## La2GaN3 (space group C2/c)
r²SCAN results
calculated energy band gap: 2.09 eV

## GaF3(11-20)/tetragonal GeO2(100) heterojunction
r2SCAN+rVV10 with HSE06 band edges results
band offset VBM(GaF3) − VBM(GeO2): -2.91 eV
band offset CBM(GaF3) − CBM(GeO2): 1.10 eV

## CaLaBiFeO6 (space group Pc)
r2SCAN+U results
electric field gradient V_zz at Fe: -0.85 ×10²¹ V/m²
η_Q(Fe): 0.86

## ordered Cu2Ga0.5Al0.5 (space group C2/m)
r²SCAN results
B_0: 144 GPa

## La6MgGe2S14 (space group P3)
r²SCAN results
F_vib including zero-point energy at 50 K: 36 meV per atom
F_vib including zero-point energy at 100 K: 33 meV per atom
F_vib including zero-point energy at 200 K: 16 meV per atom
F_vib including zero-point energy at 298 K: -12 meV per atom
F_vib including zero-point energy at 600 K: -137 meV per atom
F_vib including zero-point energy at 1000 K: -362 meV per atom

## UI2Br4 (space group P-1)
r2SCAN+rVV10 shifted to the HSE06 gap results
refractive index n (λ → ∞): 2.33
ε_∞: 5.41
real refractive index (589 nm): 3.15
double refraction at long wavelengths: 0.265
birefringence at 589 nm: 1.309
photon energy hν at the 1 per micron onset of direct absorption: 2.03 eV

## K4IrO4 (space group C2/m)
r²SCAN results
remark: without LO-TO splitting
top zone-centre optical mode: 715 cm^-1

## SrFeAl11 (space group C2/m)
r²SCAN results
shear modulus of elasticity: 44.7 GPa
Young's modulus E: 112 GPa
lateral contraction ratio ν: 0.26
crystallographic density D_x: 3.28 g cm⁻³
bulk modulus: 75.7 GPa
universal elastic anisotropy index: 0.48

## lithium cuprate (space group Immm)
HSE results
calculated minimum direct band gap: 3.95 eV

## YScZr2As4 (space group P2/m)
r²SCAN results
yttrium 4d occupation number per atom: 2.2
scandium 3d occupation number per atom: 1.8
centroid of the occupied Sc 3d PDOS (E_F = 0): -2.95 eV
zirconium 4d occupation number per atom: 2.9
centroid of the occupied Zr 4d PDOS (E_F = 0): -3.24 eV
arsenic 4s occupation number per atom: 1.5

## Zn7O6S (space group R3)
an optimally tuned hybrid (PBE-based) results
tuned short-range Fock exchange fraction α: 33.3 %
spread of the Wannier function used for tuning: 1.84 Å²

## PbBe3O4 (space group P-62c)
the study of doping limits (r2SCAN, against HSE06's band edges) results
E_pin(p-type) − E_VBM: 0.83 eV

## magnesium indium sulfide (space group Fd-3m), cobalt on the magnesium site, in the growth environment that most promotes this defect
r2SCAN with HSE06 band edges results
E_form at the VBM (q = +3): -0.78 eV
E_form at the VBM (q = +2): -0.88 eV
E_form at the VBM (q = +1): -0.48 eV
E_form at the VBM (q = 0): 0.14 eV
E_form at the VBM (q = -1): 2.57 eV

## CaTe3O8 (space group C2/c)
G₀W₀@r2SCAN, before the exciton results
calculated G0W0 band gap without excitonic effects: 4.29 eV

## Ti5TaAu2 (space group P-4m2)
r2SCAN+D3(BJ)-ATM results
density of states within about 0.2 eV of the Fermi energy: 0.707 states/eV per atom

## Sr2LaSe3 (space group P-3m1)
r2SCAN+rVV10 results
PDOS(E_F) of strontium 4d orbitals per eV per atom of Sr: 0.18
PDOS(E_F) of lanthanum 5d orbitals per eV per atom of La: 1.01
PDOS(E_F) of lanthanum 4f orbitals per eV per atom of La: 0.17
PDOS(E_F) of selenium 4p orbitals per eV per atom of Se: 0.042